* Pt$_7$SrBa$_2$B$_2$ (R$\bar{3}$m, #166): r²SCAN convex hull distance ΔE$_{hull}$ 0.0 meV/atom, atomisation energy per atom 5.65 eV atom⁻¹, Fermi-level density of states 0.18 per eV per atom, bare Sommerfeld coefficient 5.2 mJ/(mol K²), density 13.34 g/cm³, formation energy with SOC -0.780 eV atom⁻¹
* Sc$_3$MnN$_4$ (Cmmm, #65): r²SCAN convex hull distance ΔE$_{hull}$ 70 meV/atom, atomisation energy per atom 6.02 eV atom⁻¹, Fermi-level density of states 0.08 per eV per atom, bare Sommerfeld coefficient 1.52 mJ/(mol K²), density 4.68 g/cm³
* Sn$_5$Se$_4$ (P2$_1$/c, #14): r2SCAN+rVV10 vib. entropy (50 K) 88.2 J/(mol K), vib. entropy (100 K) 192.6 J/(mol K), vib. entropy (200 K) 330.3 J/(mol K), vib. entropy (298 K) 415.8 J/(mol K), vib. entropy (600 K) 570.6 J/(mol K), vib. entropy (1000 K) 684.9 J/(mol K)
* ordered Hf$_{1.5}$Zr$_{0.5}$Pd (P4mm, #99): PBEsol+DMFT Sommerfeld coefficient γ 5.478 mJ/(mol K²)
* In2GeTe4 (I-42m): r2SCAN+rVV10 convex hull distance ΔE$_{hull}$ 114 meV/atom, atomisation energy per atom 2.98 eV atom⁻¹, Fermi-level density of states 0.03 per eV per atom, bare Sommerfeld coefficient 0.49 mJ/(mol K²), density 5.40 g/cm³, formation energy with SOC -0.209 eV atom⁻¹
* B$_2$AsBi (P$\bar{4}$m2, #115): PET-OMAD-S (machine-learned potential) lowest zone-center optical phonon frequency (negative if imaginary) 115.2 cm-1, average linear thermal expansion coefficient at 300 K 4.733 ×10⁻⁶ K⁻¹, CTE perpendicular to c at 300 K 6.680 ×10⁻⁶ K⁻¹, linear thermal expansivity along c at 300 K 0.839 ×10⁻⁶ K⁻¹, Grüneisen γ(300 K) 0.754, constant-pressure heat capacity (Cp) at 300 K 76.24 J/(mol K)
* VTiGe (I4/mmm, #139): PBEsol+DMFT Sommerfeld coefficient γ 4.917 mJ/(mol K²)
* B11 AgTi: r2SCAN, harmonic, at constant volume harmonic vibrational heat capacity at 298 K calculated with r2SCAN 46.8 J/(mol K)
* C$_{26}$H$_{20}$CoN$_{10}$S$_2$ (C2/m, #12): r2SCAN+rVV10 C$_v$(50 K) 124 J/(mol K), C$_v$(100 K) 242 J/(mol K), C$_v$(200 K) 407 J/(mol K), C$_v$(298 K) 566 J/(mol K), C$_v$(600 K) 938 J/(mol K), C$_v$(1000 K) 1174 J/(mol K)
* α-SnS (Pnma): r²SCAN lowest zone-center optical phonon frequency (negative if imaginary) 39.78 cm-1, average linear thermal expansion coefficient at 300 K 14.09 ×10⁻⁶ K⁻¹, Grüneisen γ(300 K) 0.594, constant-pressure heat capacity (Cp) at 300 K 47.66 J/(mol K), entropy at 298.15 K 77.16 J/(mol K) [measured: linear thermal expansion coefficient = 14.1 10⁻⁶/K (α, 300 K, average over axes), heat capacity = 49.25 J/(mol K) (298 K), standard entropy = 77 J/(mol K) (B29, 298.15 K)]
* Sm$_3$Sb$_5$O$_{12}$ (I$\bar{4}$3m, #217): r²SCAN C$_v$(50 K) 90 J/(mol K), C$_v$(100 K) 204 J/(mol K), C$_v$(200 K) 338 J/(mol K), C$_v$(298 K) 404 J/(mol K), C$_v$(600 K) 470 J/(mol K), C$_v$(1000 K) 488 J/(mol K)
* CoO$_2$ (C2/m, #12): r2SCAN+U convex hull distance ΔE$_{hull}$ 151 meV/atom, Fermi-level density of states 0.14 per eV per atom, bare Sommerfeld coefficient 0.99 mJ/(mol K²), density 5.63 g/cm³